DFT results

Cu on an AlSb(110) substrate / r2SCAN with HSE06 band edges (remark: this method failed a lab check: a barrier's change between two contacts on one III–V crystal; this method failed a lab check: a barrier's change between two nitrides or other such compounds on Si or Ge) / n-SBH 0.87 eV / p-SBH 0.70 eV [experiment: Cu on AlSb: Schottky barrier for holes = 0.44 eV (p-type)]
cubic LaSe(100) on top of X1-La2SiO5(010) / r2SCAN+rVV10 with HSE06 band edges (remark: this method failed a lab check: a barrier's change between two metals on one substrate) / n-SBH 1.06 eV / p-SBH 5.18 eV
NiSi on a Si(001) substrate, with Ba segregation / r2SCAN with HSE06 band edges (remark: this method failed its lab check) / n-SBH 0.35 eV / p-SBH 0.77 eV
Fm-3m Co2MnSi(110) on Pnma Bi2S3(100) / r2SCAN+rVV10 with HSE06 band edges (remark: this method failed a lab check: a barrier's change between two metals on one substrate) / n-SBH 0.0387 eV / p-SBH 1.59 eV
amorphous Ga0.8Hf0.2O1.6 on Ge / r2SCAN with hybrid band edges (remark: a learned potential made the glass; this method failed its lab check) / electron tunneling barrier 0.815 eV / hole tunneling barrier 3.643 eV
IrO2 on a ZnTe(110) substrate / r2SCAN with HSE06 band edges (remark: this method failed a lab check: a barrier's change between two contacts on one III–V crystal; this method failed a lab check: a barrier's change between two nitrides or other such compounds on Si or Ge) / n-SBH 1.72 eV / p-SBH 0.24 eV
Pm-3m NiAl(111) on Cmcm AgCuS(100) / r2SCAN+rVV10 with HSE06 band edges (remark: this method failed a lab check: a barrier's change between two metals on one substrate) / n-SBH 0.61 eV / p-SBH 0.52 eV
Sn on a Ge(111) substrate / r2SCAN with HSE06 band edges / n-SBH 0.73 eV / p-SBH -0.07 eV
fcc Pd(100) on top of orthorhombic SrGd2O4(001) / r2SCAN+rVV10 with HSE06 band edges (remark: this method failed a lab check: a barrier's change between two metals on one substrate; 4f levels left out) / n-SBH 2.68 eV / p-SBH 2.41 eV
tetragonal Zr2Si(001) on top of cubic GeTe(100) / r2SCAN+rVV10 with HSE06 band edges (remark: this method failed a lab check: a barrier's change between two metals on one substrate) / n-SBH 0.287 eV / p-SBH -0.00536 eV
Nb3Sb on an AlGaN2(0001) substrate / r2SCAN with HSE06 band edges (remark: this method failed its lab check) / n-SBH 1.58 eV / p-SBH 2.60 eV
Cu(111) deposited on corundum-type Ga2O3(0001) / r2SCAN+rVV10 with HSE06 band edges / n-SBH 1.94 eV [experiment: Cu on Ga2O3 (β): Schottky barrier for electrons = 1.13 eV (n-type, doping 5-8E18 per cm3, e-beam evaporated contact, ideality factor 1.53, I-V)]
hexagonal LaCu2(0001) on top of cubic SrO(100), fit 2 / r2SCAN+rVV10 with HSE06 band edges (remark: this method failed a lab check: a barrier's change between two metals on one substrate) / n-SBH 1.44 eV / p-SBH 3.33 eV
L12 HfIr3(110) on top of tetragonal PbTiO3(100) / r2SCAN+rVV10 with HSE06 band edges (remark: this method failed a lab check: a barrier's change between two metals on one substrate) / n-SBH 0.36 eV / p-SBH 2.49 eV
orthorhombic TiSi(110) on top of orthorhombic Zn2SnO4(100) [spinel (110)] / r2SCAN+rVV10 with HSE06 band edges (remark: this method failed a lab check: a barrier's change between two metals on one substrate) / n-SBH 0.05 eV / p-SBH 2.76 eV
Ti(10-11)/single-layer BiOBr junction / r2SCAN+rVV10 with HSE06 band edges (remark: the sheet didn't stay whole; this method failed a lab check: a barrier's change between two contacts, against spectra) / n-SBH 0.135 eV / p-SBH 2.98 eV
hexagonal TaSi2(10-10) on top of cubic MgSe2(100) / r2SCAN+rVV10 with HSE06 band edges (remark: this method failed a lab check: a barrier's change between two metals on one substrate) / n-SBH 0.82 eV / p-SBH 1.85 eV
Fm-3m NdTe(100) on Fm-3m CaO(100) / r2SCAN+rVV10 with HSE06 band edges (remark: this method failed a lab check: a barrier's change between two metals on one substrate; 4f levels left out) / n-SBH 1.33 eV / p-SBH 3.98 eV
Ti2Pd3 on Ga2AsSb(110) / r2SCAN with HSE06 band edges (remark: this method failed its lab check) / n-SBH 0.11 eV / p-SBH 0.30 eV
Ti3Sb on 4H-SiC(0001) / r2SCAN with HSE06 band edges (remark: this method failed its lab check) / n-SBH 0.96 eV / p-SBH 2.18 eV
La(111) deposited on layered boron nitride-type BN(0001) / r2SCAN+rVV10 with HSE06 band edges / n-SBH 1.53 eV
hexagonal BaAg5(10-10) on top of monoclinic Al2O3(100) / r2SCAN+rVV10 with HSE06 band edges (remark: this method failed a lab check: a barrier's change between two metals on one substrate) / n-SBH 1.72 eV / p-SBH 4.92 eV
Hf0.6La0.4O1.8/Ge heterojunction / r2SCAN with hybrid band edges (remark: a learned potential made the glass; this method failed its lab check) / electron tunneling barrier 2.794 eV / hole tunneling barrier 2.423 eV
Ti(11-20)/single-layer GeSe junction / r2SCAN+rVV10 with HSE06 band edges (remark: the sheet didn't stay whole; this method failed a lab check: a barrier's change between two contacts, against spectra) / n-SBH 1.146 eV / p-SBH 0.724 eV
pyrite-type CuS2(110) on top of rhombohedral MoS2(0001) / r2SCAN+rVV10 with HSE06 band edges (remark: this method failed a lab check: a barrier's change between two metals on one substrate) / n-SBH 1.11 eV / p-SBH 0.30 eV
monolayer α-In2Se3 (octahedral In down) on PdTe2 / r2SCAN+rVV10 with HSE06 band edges (remark: this method failed a lab check: a barrier's change between two contacts, against spectra) / n-SBH -0.318 eV / p-SBH 1.856 eV
δ-NbN(100) on top of orthorhombic Mg2SiO4(100) / r2SCAN+rVV10 with HSE06 band edges (remark: this method failed a lab check: a barrier's change between two metals on one substrate) / n-SBH 1.87 eV / p-SBH 4.91 eV
hexagonal LaCu2(0001) on top of trigonal La2O3(01-11) / r2SCAN+rVV10 with HSE06 band edges (remark: this method failed a lab check: a barrier's change between two metals on one substrate) / n-SBH 2.14 eV / p-SBH 3.14 eV
Zr2Ni on InP(001) / r2SCAN with HSE06 band edges (remark: this method failed its lab check) / n-SBH 0.21 eV / p-SBH 1.12 eV
NiAl on a 3C-SiC(001) substrate / r2SCAN with HSE06 band edges (remark: this method failed its lab check) / n-SBH 0.58 eV / p-SBH 1.64 eV [experiment: NiAl on SiC (6H): Schottky barrier for holes = 1.37 eV (p-type, I-V)]
PtGe2 on a Ga2AsP(001) substrate / r2SCAN with HSE06 band edges (remark: this method failed a lab check: a barrier's change between two contacts on one III–V crystal; this method failed a lab check: a barrier's change between two nitrides or other such compounds on Si or Ge) / n-SBH 1.26 eV / p-SBH 0.54 eV
Er3Si5 on a 4H-SiC(0001) substrate / r2SCAN with HSE06 band edges (remark: this method failed its lab check; 4f levels left out) / n-SBH 1.70 eV / p-SBH 1.43 eV